First-principles data

HfNi15Al4 in P4/mmm / r2SCAN / compression modulus: 201 GPa